Simulation summary

Within r2SCAN meta-GGA, TiO₂ (space group P4₂/nmc) is found to have a magnetic moment of 0.00 μB per atom.
Within r2SCAN+rVV10, KLiIrCl₆ (space group P-31c) is found to have a magnetic moment of 0.11 μB per atom.
Fe₃Pt (space group I4/mmm) was studied in r2SCAN meta-GGA, where its magnetic moment equals 2.33 μB per atom. Experimentally, Fe3Pt (Cu3Au (L1_2) type, ordered, Pm-3m) has a saturation moment per atom of 2.2 μB (extrapolated to 0 K, magnetization).
VCr2Si (space group Ama2) was studied in r2SCAN meta-GGA, where its magnetic moment equals 0.00 μB per atom.
HfTi2C2 (space group C2/c) was studied in r2SCAN meta-GGA, where its magnetic moment equals 0.00 μB per atom.
FeCo₄Pd (space group P3m1) (on the lattice of FeCo4Ni) was studied in TASK, where its magnetic moment equals 1.74 μB per atom.
anatase-type ZrO2 (space group I41/amd) was studied in r2SCAN meta-GGA, where its magnetic moment equals 0.00 μB per atom.
TmFePd6 (space group P4/mmm) was studied in r2SCAN meta-GGA (remark: 4f moments left out), where its magnetic moment equals 0.55 μB per atom.
AlAsO3 (space group Pnma) was studied in r2SCAN+rVV10, where its magnetic moment equals 0.00 μB per atom.
Within TASK, FeRuIr₄ (space group P2/m) is found to have a magnetic moment of 0.59 μB per atom.
CuZrF₆ (space group R-3) was studied in AM05, where its magnetic moment equals 0.12 μB per atom.
CuAsTe (space group Pnma) was studied in vdW-DF3-opt2, where its magnetic moment equals 0.00 μB per atom.